Simulation summary

Within r²SCAN, Dy4Te3S4 in C2/m is found to have a volume of the conventional unit cell (Z = 2) of 609.6 Å³ and a volume per atom of 27.71 Å³.

Rb2AgCoCl6 in P-3m1 was studied in PET-OMat-S (machine-learned potential), where its volume of the conventional unit cell equals 292.1 Å³ and its number of atoms in the cell equals 10.

rhombohedral S1 Te1 Zn2 in R3m, no. 160 was studied in r2SCAN+rVV10, where its volume of the conventional unit cell (hexagonal axes) equals 283.3 Å³, its number of formula units Z equals 3 and its volume per atom equals 23.61 Å³.

Li4Eu7Hg4Ge10 in Cmmm was studied in PBE+U, where its volume of the conventional unit cell equals 1184 Å³ and its number of formula units Z equals 2.

Within r²SCAN, tetragonal Cs1 Cu2 F6 in I4₁/amd, no. 141 is found to have a volume of the conventional unit cell (Z = 4) of 532.1 Å³.

Within PBEsol, HfTa3 in Cmmm is found to have a volume of the conventional unit cell of 147.7 Å³ and a number of atoms in the cell of 8.

tetragonal Cu2 Pt3 W1 in P4/mmm, no. 123 was studied in PBEsol, where its volume of the conventional unit cell (6 atoms) equals 83.25 Å³.

tetragonal Ag1 Al1 Rh1 Ti1 in I4̄m2, no. 119 was studied in HSE06, where its volume of the conventional unit cell equals 121.5 Å³ and its number of atoms in the cell equals 8.

Within PBE, In2GaP3 in P3m1 is found to have a volume of the conventional unit cell (Z = 2) of 299.3 Å³ and a volume per atom of 24.94 Å³.

Within MACE-MPA-0 (machine-learned potential), tetragonal As5 Ga4 In1 in I4̄, no. 82 is found to have a volume of the conventional unit cell of 497.1 Å³ and a number of formula units Z of 2.

Within r²SCAN, trigonal Li3 Nb4 O8 in P3̄m1, no. 164 is found to have a volume of the conventional unit cell (15 atoms) of 152.6 Å³.

Within PBEsol, CdHg2ZnTe4 in R3m is found to have a volume of the conventional unit cell (hexagonal axes, 24 atoms) of 787.6 Å³ and a volume per atom of 32.82 Å³.